First-principles data

formula, space group, system, functional, result
Cs3NdPm2Te6, "C2/m, #12", -, r²SCAN+rVV10, hole mass (along b) 0.39 m_e; hole mass (along a) 0.39 m_e; hole mass (normal to the ab plane) 2.5 m_e
InSbSnTe4, -, 2D slab, vdW-DF, calculated smallest direct gap 0.759 eV